Task: estimate the DFT-PBE result for AlNbRu2 [P4/mmm, no. 123].
Answer: cell volume (Z = 1) 59.15 Å³ and volume per atom 14.79 Å³

Task: estimate the PET-OMat-S (machine-learned potential) result for L12 FePd3.
Answer: cell volume 58.76 Å³ and number of atoms in the cell 4

Q: What does MACE-MPA-0 (machine-learned potential) give for Zr2Te [Cmcm]?
A: The cell volume (Z = 4) is 263.9 Å³ and the volume per atom is 21.99 Å³.

Task: estimate the HSE06+D3(BJ) result for S2Se2TiZr [P2/m, no. 10].
Answer: cell volume (6 atoms) 124.8 Å³

Task: estimate the revTPSS result for Al2PSb [R3m, no. 160].
Answer: cell volume (hexagonal axes) 297.1 Å³ and number of formula units Z 3

Task: estimate the HSE12s result for CoGe3Ni3Zr2 [Amm2, no. 38].
Answer: cell volume (Z = 2) 252.5 Å³

Task: estimate the DFT-PBEsol result for NiRh2Zn4 [I4/mmm, no. 139].
Answer: cell volume (14 atoms) 195.7 Å³

Task: estimate the r2SCAN+D3(BJ)-ATM result for Ge2TaTi2 [P4/mbm, no. 127].
Answer: cell volume 158.5 Å³, number of atoms in the cell 10 and volume per atom 15.85 Å³

Task: estimate the DFT-r2SCAN result for ordered Si0.5Ge0.5 [P-3m1, no. 164].
Answer: cell volume (4 atoms) 85.38 Å³

Q: What does r2SCAN+rVV10 give for AgBa4Te3 [Pmmm, no. 47]?
A: The cell volume (Z = 1) is 339.4 Å³.

Q: What does DFT-r2SCAN give for rock-salt NZr?
A: The cell volume is 96.59 Å³, the number of atoms in the cell is 8 and the volume per atom is 12.07 Å³.

Q: What does DFT-r2SCAN give for GeO4Ti [P21212, no. 18]?
A: The cell volume is 116.0 Å³ and the number of formula units Z is 2.

Task: estimate the DFT (LDA) result for AsCdGaS [R3m, no. 160].
Answer: cell volume (hexagonal axes) 275.6 Å³ and number of formula units Z 3

Task: estimate the DFT-PBEsol result for MgRhZnZr [F-43m, no. 216].
Answer: cell volume (Z = 4) 264.6 Å³

Q: What does DFT-PBEsol give for Cu2Co2TiSnSe8 [C2/m]?
A: The cell volume is 545.1 Å³ and the number of atoms in the cell is 28.

Q: What does r2SCAN+rVV10 give for Ag2SnBr2F4 [I4/mmm]?
A: The cell volume (18 atoms) is 365.0 Å³.

Q: What does DFT-PBEsol give for CoNiSc2Zn2 [Pmna, no. 53]?
A: The cell volume (Z = 2) is 173.3 Å³.

Task: estimate the DFT-r2SCAN result for Ni2PtSi4 [Pnma, no. 62].
Answer: cell volume 385.8 Å³ and number of formula units Z 4

Q: What does DFT-r2SCAN give for LuCuSe2 [P3m1]?
A: The cell volume is 88.92 Å³ and the number of formula units Z is 1.

Task: estimate the ADP (force field) result for Ni.
Answer: cell volume 43.61 Å³ and number of atoms in the cell 4

Q: What does MACE-MPA-0 (machine-learned potential) give for O6SrTa2 [C2/m, no. 12]?
A: The cell volume (18 atoms) is 272.0 Å³.

Task: estimate the DFT-r2SCAN result for HfN4Zr3 [Pm-3m, no. 221].
Answer: cell volume 95.35 Å³, number of formula units Z 1 and volume per atom 11.92 Å³

Q: What does r2SCAN+U give for AgCr2FeO8 [P-3m1, no. 164]?
A: The cell volume (Z = 1) is 163.9 Å³.

Q: What does r2SCAN+rVV10 give for K3NpS8Y3 [R-3m, no. 166]?
A: The cell volume (hexagonal axes, Z = 3) is 1224 Å³ and the volume per atom is 27.21 Å³.